Calculated properties

* YMgAu2 [Fm-3m], (110) surface: DFT (r2SCAN) surface energy σ 1.05 J m-2
* KV4O10 (011) [Cmcm, no. 63], outermost layer V, subsurface 2 O, O, 3 O, 2 V, KO, O, V, O, O, O, O, V, O, KO, 2 V, 3 O, O, 2 O, V, V, 2 O, O and 3 O: DFT (r2SCAN) surface energy σ 0.42 J m-2
* Zr3NbN3 (001) [Cmcm, no. 63], 11.5 Å slab: DFT (r2SCAN) surface energy σ 1.69 J m-2
* EuGe2-type SrGe2 (0001), outermost layer a half layer of Sr, subsurface Ge: DFT (r2SCAN) surface energy σ 0.91 J m-2
* Tl2ErCl5 [Pnma], (010) surface: r2SCAN+rVV10 surface energy σ 0.32 J m-2
* RbCO2N4 (021) [C2/c, no. 15]: DFT (r2SCAN) surface energy σ 0.17 J m-2
* Be2SiO4 (110) [I-42d, no. 122]: DFT (r2SCAN) surface energy σ 1.14 J m-2
* LiSbS [P21/m], (010) surface, 10.9 Å film: r2SCAN+D4 (remark: doubtful: it includes the strain energy of another functional's geometry) surface energy σ 0.57 J m-2
* SrAg2Au4 (110) [I4/mmm, no. 139]: DFT (r2SCAN) surface energy σ 0.72 J m-2
* HgCdTe2 (110) [Pbam, no. 55]: r2SCAN+rVV10 surface energy σ 0.32 J m-2
* MnFe (11-20) [P-6m2, no. 187], 8.5 Å slab: MEAM (force field) surface energy σ 1.93 J m-2
* Ba8PtHf7O24 (10-12) [P-3m1, no. 164]: DFT (r2SCAN) surface energy σ 1.13 J m-2